Crystal  Symmetry  System  Functional  Remark  Result
Al2Se5  C2/m  holes  r2SCAN + spin-orbit coupling  -  absolute Seebeck coefficient S(T = 300 K) at doping level N = 1e+18 cm⁻³ 492 μV/K; absolute Seebeck coefficient S(T = 300 K) at doping level N = 1e+19 cm⁻³ 297 μV/K; absolute Seebeck coefficient S(T = 300 K) at doping level N = 1e+20 cm⁻³ 132 μV/K; absolute Seebeck coefficient S(T = 300 K) at doping level N = 1e+21 cm⁻³ 56 μV/K
Ag2RuO2F4  C2/m  (20-1) surface, ending in 2 F over Ag  r2SCAN+rVV10  -  perpendicular relaxation of the outermost fluorine atoms away from the slab's central plane 0.01 Å
HfNb5Pd2  Immm  under biaxial strain of +2% in the (100) plane  HSE06 hybrid DFT  -  density of states N(E) averaged over approximately EF ± 0.2 eV 0.844 states/eV per atom; energy relative to the unstrained structure 5.449 meV/atom; average in-plane stress (tensile positive) 2.185 GPa
columbite TiO2  -  V(O) defect  HSE06 hybrid DFT  further charges may be stable  trap level Et − Ev (2+/+) 3.57 eV; trap depth Ec − Et (2+/+) 0.63 eV
HfTa2CrC3  R3m  -  PET-OMat-S (machine-learned potential)  without LO-TO splitting  ω_max(Γ) 706 1/cm
C15H10ClNO4S  P-1  -  r2SCAN+rVV10  -  modulus of the sulfur nuclear quadrupole coupling e²Qq/h 7.33 MHz; highest nuclear quadrupole resonance frequency of sulfur 3.71 MHz; electric field gradient Vzz at Cl 35.0 ×10²¹ V/m²; EFG asymmetry parameter η at the Cl site 0.10; modulus of the chlorine nuclear quadrupole coupling e²Qq/h 69.1 MHz; highest nuclear quadrupole resonance frequency of chlorine 34.6 MHz
Cu3SnP7  P21/m  temperature: 600, bands: hse06, carriers: electrons, doping: 19  perturbation theory (r2SCAN)  -  electronic dielectric constant supplied to AMSET 16.7
MgRh2PdB  P4/mmm  -  PBEsol+DMFT  -  largest long-lived d-shell local moment in the paramagnetic state 0.167 μB; largest instantaneous d-shell moment m_inst 1.166 μB; quasiparticle mass renormalisation 1.246
TlSe-type InGaSe2  -  electrons  r2SCAN + spin-orbit coupling  The undoped crystal's own electrons and holes change the coefficient by 10 μV/K or more up to 10¹⁹ per cm³ at 300 K, up to 10²⁰ at 600 K and up to 10²⁰ at 900 K, and the second set's often at heavier doping and lower temperature too. Those values, of which some even have their sign reversed, hang on the overlap, and on giving electrons and holes the same relaxation time. r2SCAN can close a real gap. HSE06 gives these bands a gap of 0.10 eV  absolute Seebeck coefficient S(T = 900 K) at doping level N = 1e+18 cm⁻³ 1 μV/K; absolute Seebeck coefficient S(T = 900 K) at doping level N = 1e+19 cm⁻³ -7 μV/K; absolute Seebeck coefficient S(T = 900 K) at doping level N = 1e+20 cm⁻³ -74 μV/K
KMgSb  P63/mmc  -  mBJ  -  calculated Eg 1.9 eV
In5GaSb6  P3m1  under an applied pressure of 8 GPa  PET-OMAD-S+D3(BJ) (machine-learned potential)  -  cell volume per atom 29 A^3/atom
Li2Cu3Ni3  Fmmm  -  r2SCAN meta-GGA  -  E_f 0.1 eV per atom
BaZnPF  P4/nmm  -  r2SCAN meta-GGA  -  average on-site IFC (Ba) 99 N/m; average on-site IFC (Zn) 72 N/m; average on-site IFC (P) 108 N/m; average on-site IFC (F) 66 N/m
Ca3Sc2O7  I4/mmm  -  MACE-MPA-0 (machine-learned potential)  without LO-TO splitting  ω_max(Γ) 620 1/cm
GeSi5N8  F-43m  +0.8% uniaxial strain along [111]  r2SCAN meta-GGA  -  cell volume per atom 9 A^3/atom
NiCu2Zn  P4/mmm  neutral V(Zn) defect, μ_Zn at the Zn-rich limit  r2SCAN meta-GGA  -  defect formation enthalpy ΔHf 1.9 eV